Formula  Symmetry  Functional  Remark  Result
YPb  Pnma  DFT-r2SCAN  -  unit cell volume 232.1 Å³; number of formula units Z 4
ordered MgS0.5Te0.5  P3m1  PBE+D3(BJ)  -  unit cell volume (4 atoms) 108.4 Å³; volume per atom 27.11 Å³
wolframite-type MnMoO4  P2/c  r2SCAN+U  -  volume of the conventional unit cell 137.3 Å³; number of atoms in the cell 12
BaCd  Pm-3m  DFT-PBE  -  conventional cell volume 77.67 Å³; number of formula units Z 1
Y2SnTe4  Cm  DFT-HSE06  -  volume of the unit cell (14 atoms) 491.1 Å³
VW3(PO4)6  P1  r2SCAN+U  -  cell volume V (Z = 1) 466.5 Å³
TiCrC2  R-3m  DFT-PBE  doubtful  volume of the unit cell (hexagonal axes) 110.6 Å³; number of atoms in the cell 12
BaMgAg2  R-3m  DFT (LDA)  -  unit cell volume (hexagonal axes, Z = 3) 314.2 Å³; volume per atom 26.18 Å³
YScAlN3  P3m1  DFT-PBEsol  -  conventional cell volume 67.32 Å³; number of atoms in the cell 6
A15 Mo3Ge  Pm-3n  DFT (LDA)  -  unit cell volume 115.7 Å³; number of formula units Z 2
K8Os3Nb5O24  I4/mmm  DFT-r2SCAN  -  conventional cell volume (80 atoms) 990.4 Å³; volume per atom 12.38 Å³
CuI3  P-1  r2SCAN+rVV10  -  unit cell volume 270.6 Å³; number of formula units Z 2